DFT results

With r2SCAN meta-GGA, we obtain for the 57Fe Mössbauer spectrum of Li4FeH6 (R-3c, #167) a Fe isomer shift δ (vs. α-Fe) of 0.07 mm/s, a quadrupole splitting ΔEQ of Fe of 0.20 mm/s, an electric field gradient Vzz at Fe of 1.19 ×10²¹ V/m² and an EFG asymmetry (Fe) of 0.00.

With r2SCAN meta-GGA, we obtain for the 57Fe Mössbauer spectrum of LiMgPdSn-type TiFeCoAl a Fe isomer shift δ (vs. α-Fe) of 0.03 mm/s and a quadrupole splitting ΔEQ of Fe of 0.00 mm/s.